First-principles data

r²SCAN+rVV10 run on Mo30CsSb12P24 (Pm, No. 6) finished: crystal density = 6.76 g/cm³, energy above the convex hull of competing phases = 49 meV atom⁻¹, cohesive energy E_c = 4.97 eV/atom, N(E_F) = 0.50 per eV per atom